Computed values

hexagonal Ba3 Ir2 O9 Zn1 (P6_3/mmc) was studied in r2SCAN, where its magnetization M equals 0.00 μB/atom.